formula; symmetry; functional; cell volume [Å³]; number of formula units Z
monoclinic CsF7V2; #13; r2SCAN+U; 308.2; 2